Crystal	Symmetry	System	Functional	Remark	Result
NbMoCo4	P-6m2	point defect Zn_Co (site 2 of 3), 1 of 24 replaced	r2SCAN	doubtful: the cells may be in different spin or electronic states, so their differences needn't come from the stated change	density of states within about 0.4 eV of the Fermi level 1.038 states/eV per atom
TaNbMo8	Cmmm	+2% (001) biaxial strain, out-of-plane dimension fixed	HSE06	doubtful	density of states within about 0.2 eV of the Fermi level 0.356 states/eV per atom
C13H16Br2Zr	P-1	-	r2SCAN+rVV10	-	mean electron mass 11.00 electron masses
PrMoN3	I41	-	r2SCAN	-	bulk modulus 140 GPa
RuBe2H6	R-3	-	r2SCAN	-	volume 7.7 Å³ per atom
Pt2Ag2Au3	C2/m	-	r2SCAN	-	unscreened plasma energy of free electrons 6.21 eV; least unscreened plasma energy over polarisations 5.57 eV; lowest plasmon 22.05 eV; plasmonic quality −ε1/ε2 at 633 nm 0.51; sunlight absorbed by an opaque piece 32 %; daylight through a 10 nm film 29 %
pyrite-type SnO2	Pa-3	-	HSE06	or more	least vertical distance from the electrons' band to the next, near its edge, in HSE06 3 eV; least vertical distance from the electrons' band to the next, near its edge, in HSE06, up to 5 eV 5.00 eV
CuAl (001) on top of perovskite calcium stannate (010)	-	-	r2SCAN+rVV10 with HSE06 band edges	this method failed a lab check: a barrier's change between two metals on one substrate	electron barrier 0.71 eV; hole barrier 3.49 eV
CaC2N2Se2	C2/c	-	PBEsol	-	volume 18.2 Å³ per atom
Sr6ScAl(BO3)6	R-3	at 300 K	r2SCAN	-	cubic forces at classical thermal displacements percent of harmonic 13; four phonon percent of heat carrying phonons scattering 6; tunnelling percent of conductivity 14
VGaO2	-	(11-20) surface slab, thickness ≈ 8 Å, indices referred to the ordered cell, In substituted for the outermost Ga	HSE06	doubtful	calculated band gap 0.00 eV
LaNiIrSnP	P4/nmm	-	r2SCAN	-	interband ε2 (3 eV) 13; interband ε2 (5 eV) 9.9
Ta5Ni	C2/m	-	r2SCAN	-	nearest neighbours (Ta–Ni) 2.76 Å; nearest neighbours (Ta–Ta) 2.78 Å
Cd2Zn2TeSe3	C2	-	r2SCAN+rVV10	-	elastic constant (C46) 0.2 GPa
InVO4	I41/amd	p-type transport	HSE06 + SOC	-	Seebeck coefficient at 600 K (doping 1e+18 per cm³) 763 μV/K; Seebeck coefficient at 600 K (doping 1e+19 per cm³) 565 μV/K; Seebeck coefficient at 600 K (doping 1e+20 per cm³) 368 μV/K; Seebeck coefficient at 600 K (doping 1e+21 per cm³) 181 μV/K
Zr2Cu2Si2AsP	P4mm	(101) surface, ending in half a plane of As over P	r2SCAN	-	work function 5.36 eV
La2Ni2O5	P42/m	-	r2SCAN+U	-	electron density of states mass 3.8 m_e; effective density of conduction states at 300 K 1.8e+20 per cm³; distance to the next conduction band 0.06 eV; hole mass 22 m_e; hole density of states mass 33 m_e; effective density of valence states at 300 K 4.7e+21 per cm³
MgPb3S4	C2/m	-	PBEsol	-	lowest optical phonon at the zone centre (negative if imaginary) 50.52 cm⁻¹
RhSn2	I4/mcm	fixed CoSn2 cell	HSE06	-	density of states within about 0.2 eV of the Fermi level 0.253 states/eV per atom
InS9	P-3	-	HSEsol	-	calculated least direct gap 3.01 eV; density 2.33 g/cm³; energy above competing phases 91 meV/atom
CaCrNiP2	I-4m2	-	r2SCAN	-	field gradient Vzz (P) -2.54 ×10²¹ V/m²; field gradient's asymmetry (P) 0.86
CuMnCl6	C2/m	-	r2SCAN + SOC	-	spin magnetisation 0.13 T
Ag2HgSnSe2S2	C2	-	r2SCAN+rVV10	-	volume 25.7 Å³ per atom
Ir2CoAl3	P4/mmm	-	LAK	-	density of states within about 0.2 eV of the Fermi level 0.176 states/eV per atom; spin polarisation near the Fermi level 31.77 %; largest spin moment on one atom 0.855 μB